Simulation summary

crystal; space group; method; density of states at the Fermi energy [per eV per atom]
BiCu3Ni4O12 (bismuth copper nickel oxide); Im-3; r2SCAN+U; 0.18
Fe2IrSi (iron iridium silicide); F-43m; r²SCAN; 0.41
Pt7GaGe2; I4/mmm; r²SCAN; 0.41
intermetallic HfZr3Cu2; P4/mmm; r²SCAN; 0.83
intermetallic Cu3Au3Al2; Pmmm; r²SCAN; 0.27
BaRhPdAs2 (barium rhodium palladium arsenide); I-4m2; r²SCAN; 0.75
intermetallic V2Fe3Al; Cmmm; r²SCAN; 0.63
intermetallic Zr3NiIr2Ga3; P-62m; r²SCAN; 0.37
Ni6Ga2B (nickel gallium boride); Fm-3m; r²SCAN; 0.53
NdCu2Si2 (neodymium copper silicide); I4/mmm; r²SCAN; 0.24
Ga2V4CN; P-3m1; r²SCAN; 0.56
La2Ru2Ga2C (lanthanum ruthenium gallium carbide); C2/m; r²SCAN; 0.44
Y3Rh2; P-3m1; r²SCAN; 0.55
intermetallic Mg3Sn5; Cmmm; r²SCAN; 0.42
ScRhPtAl; F-43m; r²SCAN; 0.69
SrCaRhP (strontium calcium rhodium phosphide); Amm2; r²SCAN; 0.19